1. orthorhombic AgCrGeSe₃ (Cmcm, orthorhombic): r²SCAN electron band mass 1.30 mₑ
2. cubic Ba₂MgSeO₆ (Fm-3m, cubic): r²SCAN electron band mass 0.35 mₑ
3. Cs2Mg2SbAs (P4mm): r2SCAN+rVV10 electron band mass 0.39 mₑ
4. CaMoF5 (C2/c): r2SCAN+U electron band mass 1.40 mₑ
5. tetragonal In₇NP₆ (I-4m2, tetragonal): r2SCAN+rVV10 electron band mass 0.06 mₑ
6. orthorhombic K₂NaTlAs₂ (Ibam, orthorhombic): r2SCAN+rVV10 electron band mass 0.65 mₑ
7. monoclinic C₄H₄Li₂O₆ (P2₁/c, monoclinic): r2SCAN+rVV10 electron band mass 1.80 mₑ
8. tetragonal CuZn₂AlS₄ (I-42m, tetragonal): optB88-vdW electron band mass 0.18 mₑ
9. trigonal SrNiTeO₆ (P312, trigonal): SCAN+rVV10 electron band mass 2.27 mₑ
10. tetragonal ordered In₀.₂Al₀.₈Sb (I-4, tetragonal): GGA-PBEsol (remark: doubtful) electron band mass 0.16 mₑ
11. tetragonal SrPdTe (I4₁md, tetragonal): r²SCAN (remark: doubtful: the gap is so narrow that the bands may be inverted) electron band mass 0.81 mₑ
12. CrVO3 (P1): r2SCAN+U electron band mass 4.60 mₑ
13. orthorhombic BaLa₂CoO₅ (Immm, orthorhombic): r2SCAN+U electron band mass 0.92 mₑ
14. orthorhombic Li₃TaO₄ (Pmn2₁, orthorhombic), at 7.5 GPa: GLLB-SC electron band mass 1.15 mₑ
15. monoclinic Ba₂CrNbS₆ (C2/m, monoclinic): r²SCAN electron band mass 0.94 mₑ
16. In4AlP5 (I-4m2): WC electron band mass 0.09 mₑ
17. half-Heusler YPdBi: r²SCAN electron band mass 0.49 mₑ
18. tetragonal KHCl₂ (I4/mcm, tetragonal): r²SCAN electron band mass 0.43 mₑ
19. tetragonal Na₂GaAlO₄ (I-4, tetragonal): GGA-PBEsol electron band mass 0.38 mₑ
20. orthorhombic NaAgGeBr₄ (Imma, orthorhombic): r2SCAN+rVV10 electron band mass 0.51 mₑ
21. monoclinic Cs₃RbTl₂F₆ (C2/m, monoclinic): r²SCAN electron band mass 0.65 mₑ
22. orthorhombic MgCu₂P₄ (Fddd, orthorhombic): r²SCAN electron band mass 0.20 mₑ
23. tetragonal KLi₂SbSe₄ (I-42m, tetragonal): r²SCAN electron band mass 0.56 mₑ
24. tetragonal BNbO₄ (I-4, tetragonal): GGA-PBEsol (remark: doubtful) electron band mass 2.60 mₑ
25. monoclinic MgAlGaTe₄ (C2, monoclinic): r²SCAN electron band mass 0.47 mₑ
26. K6GaBAs4 (C2): r2SCAN+D3(BJ) electron band mass 0.37 mₑ
27. tetragonal Ag₂YGaSe₄ (I-4, tetragonal): GGA-PBEsol electron band mass 0.20 mₑ
28. monoclinic Na₂In₃Br₂Cl₃ (Cm, monoclinic): GGA-PBEsol (remark: doubtful) electron band mass 0.42 mₑ
29. triclinic InCr₅S₈ (P1, triclinic): r²SCAN electron band mass 0.91 mₑ
30. triclinic Sr₄PdIr₂O₉ (P1, triclinic): r²SCAN electron band mass 13.00 mₑ
31. monoclinic Bi₄NiS₇ (C2/m, monoclinic): r²SCAN electron band mass 1.80 mₑ
32. triclinic Na₂S₂O₇ (P-1, triclinic): r²SCAN electron band mass 0.58 mₑ